According to self-consistent phonons (a learned potential corrected by r2SCAN+D4, on DFT's structure as the potential relaxed it when warm), ZrB (space group R-3m) (temperature: 300) has a lowest static phonon frequency in the supercell at 300 K (SCPH, r2SCAN-corrected potential) of 45 cm^-1, a lowest cell-doubling ω_static (SCPH, 300 K, r2SCAN-corrected MLP) of 45 cm^-1, a static ω(Γ) of the lowest optical branch at T = 300 K (SCPH, ML potential corrected to r2SCAN) of 173 cm^-1, an anharmonicity score σ^A with quantum zero-point fluctuations at 300 K from SCPH using an r2SCAN-corrected machine-learned potential of 0.15, a SCPH volume V at T = 300 K with an interatomic potential corrected to the r2SCAN level of 13.94 Å^3/atom and a SCPH lattice vibrational free energy at 300 K (r2SCAN-corrected machine-learned force field) of 49.6 meV per atom.